Simulation summary

- Cu2MgSnTe4 [I-4]: r²SCAN+rVV10 effective mass of holes in the a–b plane 0.53 m0, c-axis hole effective mass 0.58 m0
- NaAg2AlF6 [R-3]: DFT (r2SCAN) effective mass of holes in the a–b plane 6.9 m0, c-axis hole effective mass 36 m0
- C6H15CdN9O3 [Cc]: r²SCAN+rVV10 hole effective mass along the b axis 31 m0, hole mass 6° off [101] 33 m0
- C20H18N4 [P-1]: r²SCAN+rVV10 hole effective mass at 12° from the normal to the bc plane 3.0 m0, effective mass of holes at 19° to the b-axis 8.2 m0, hole effective mass m_h* at 10° from [001] 20 m0
- CsRb2MgCl5 [Immm]: r²SCAN+rVV10 hole effective mass along the b axis 1.1 m0
- Ba2Ta2S7 [C2/m]: r²SCAN+rVV10 hole effective mass along the b axis 1.0 m0, hole effective mass m_h* at 14° from [001] 3.2 m0, hole effective mass at 14° from the normal to the bc plane 7.5 m0
- Sr5Ga2P6 [Pbam]: r²SCAN+rVV10 c-axis hole effective mass 0.26 m0, hole effective mass along the b axis 2.1 m0
- C11H14BrNO2 [P-1]: r²SCAN+rVV10 hole mass 18° off [1−1−1] 3.3 m0, hole mass 15° off [1−11] 8.5 m0, hole mass 9° off [110] 30 m0